r2SCAN predicts that TiCuAl2 [P4/mmm] has an E above hull of 47 meV/atom, an E$_{coh}$ of 4.30 eV atom⁻¹, a N(E$_{F}$) of 0.52 per eV per atom, a Sommerfeld constant without mass enhancement of 4.88 mJ/(mol K²) and a theoretical density of 4.75 g/cc.
r2SCAN gives Ag$_{3}$Zn$_{7}$Al$_{2}$ [P2/m] an E above hull of 101 meV/atom, an E$_{coh}$ of 2.11 eV atom⁻¹, a N(E$_{F}$) of 0.22 per eV per atom, a Sommerfeld constant without mass enhancement of 6.4 mJ/(mol K²) and a theoretical density of 7.24 g/cc.
r2SCAN gives YCuOTe [P4/nmm] a vib. entropy (50 K) of 20.4 J/(mol K), a vib. entropy (100 K) of 53.6 J/(mol K), a vib. entropy (200 K) of 103.2 J/(mol K), a vib. entropy (298 K) of 138.0 J/(mol K), a vib. entropy (600 K) of 204.0 J/(mol K) and a vib. entropy (1000 K) of 254.0 J/(mol K).
r2SCAN gives Li$_{4}$Pd$_{3}$Si [R32] an E above hull of 0.0 meV/atom, an E$_{coh}$ of 3.45 eV atom⁻¹, a N(E$_{F}$) of 0.33 per eV per atom, a Sommerfeld constant without mass enhancement of 6.32 mJ/(mol K²) and a theoretical density of 5.39 g/cc.
PBEsol+DMFT gives V$_{6}$GaN [R$\bar{3}$] an electronic specific heat coefficient C$_{el}$/T of 29.808 mJ/(mol K²).
PBEsol+DMFT predicts that Co$_{2}$Ni$_{3}$Al$_{3}$ [Amm2] (under 5 GPa) has an electronic specific heat coefficient C$_{el}$/T of 40.480 mJ/(mol K²).
r2SCAN predicts that 6R-calcium digermanide (CaGe2) has an E above hull of 0.0 meV/atom, an E$_{coh}$ of 3.84 eV atom⁻¹, a N(E$_{F}$) of 0.11 per eV per atom, a Sommerfeld constant without mass enhancement of 0.78 mJ/(mol K²) and a theoretical density of 4.39 g/cc.
r²SCAN+rVV10 gives Ag3SbSe4 [Pmn21] a vib. entropy (50 K) of 89.6 J/(mol K), a vib. entropy (100 K) of 180.0 J/(mol K), a vib. entropy (200 K) of 299.2 J/(mol K), a vib. entropy (298 K) of 375.2 J/(mol K), a vib. entropy (600 K) of 512.0 J/(mol K) and a vib. entropy (1000 K) of 613.6 J/(mol K).
PBEsol+DMFT predicts that CoGe (cobalt monogermanide) [P6$_{3}$/mmc] has an electronic specific heat coefficient C$_{el}$/T of 3.448 mJ/(mol K²).
PBEsol+DMFT gives Ta4MoSi3C8 [P3m1] an electronic specific heat coefficient C$_{el}$/T of 18.00 mJ/(mol K²).
r2SCAN gives Hf$_{3}$Zn$_{3}$Al [Imm2] an E above hull of 36 meV/atom, an E$_{coh}$ of 4.17 eV atom⁻¹, a N(E$_{F}$) of 0.57 per eV per atom, a Sommerfeld constant without mass enhancement of 9.38 mJ/(mol K²), a theoretical density of 10.19 g/cc and a ΔE$_{f}$ with SOC of -0.301 eV atom⁻¹.
r2SCAN gives InGa$_{3}$Bi [C2/m] an E above hull of 136 meV/atom, an E$_{coh}$ of 2.54 eV atom⁻¹, a N(E$_{F}$) of 0.37 per eV per atom, a Sommerfeld constant without mass enhancement of 4.35 mJ/(mol K²), a theoretical density of 7.45 g/cc and a ΔE$_{f}$ with SOC of 0.106 eV atom⁻¹.
PET-OMAD-S (machine-learned potential) predicts that CuPt-ordered In$_{2}$AsSb has a frequency of the lowest Γ-point optical mode (negative values denote imaginary frequencies) of 39.38 cm-1, a mean coefficient of linear thermal expansion at room temperature of 4.414 10⁻⁶/K, a linear thermal expansivity normal to the c-axis at room temperature of 3.913 10⁻⁶/K, a linear thermal expansion coefficient parallel to the c axis at room temperature of 5.415 10⁻⁶/K, a mean Gruneisen parameter ⟨γ⟩ (300 K) of 0.470 and a heat capacity at room temperature under constant pressure of 96.24 J/(mol K).
r2SCAN predicts that Zr$_{2}$WMn$_{3}$ [R$\bar{3}$m] has an E above hull of 84 meV/atom, an E$_{coh}$ of 4.92 eV atom⁻¹, a N(E$_{F}$) of 0.61 per eV per atom, a Sommerfeld constant without mass enhancement of 8.58 mJ/(mol K²), a theoretical density of 9.16 g/cc and a ΔE$_{f}$ with SOC of -0.076 eV atom⁻¹.
r2SCAN gives Li4As2O7 [P-1] a C$_{V}$ at 50 K of 27 J/(mol K), a C$_{V}$ at 100 K of 78 J/(mol K), a C$_{V}$ at 200 K of 170 J/(mol K), a C$_{V}$ at 298 K of 226 J/(mol K), a C$_{V}$ at 600 K of 291 J/(mol K) and a C$_{V}$ at 1000 K of 311 J/(mol K).
r²SCAN+rVV10 predicts that SnP$_{2}$S$_{6}$ [R3] has a vib. entropy (50 K) of 23.4 J/(mol K), a vib. entropy (100 K) of 73.8 J/(mol K), a vib. entropy (200 K) of 166.5 J/(mol K), a vib. entropy (298 K) of 237.6 J/(mol K), a vib. entropy (600 K) of 379.8 J/(mol K) and a vib. entropy (1000 K) of 491.4 J/(mol K).